Computed values

With r2SCAN+rVV10, we obtain for V(110) on HfO2(001) (tetragonal zirconia structure) (remark: this method failed a lab check: a work of adhesion's change between two substrates) an interfacial cleavage energy of 2.89 J/m2, an interfacial work of adhesion (bounded above by 2γ of the metal) of 2.89 J/m2 and a contact angle θ of 90.6 deg.

With r2SCAN+rVV10, we obtain for hexagonal GaN (10-10) covered by DyCl3 (001) a work of separation (WoS) of 0.48 J/m2, a shortest interatomic distance across the interface of 2.34 Å and an interfacial dipole energy of 1.72 eV.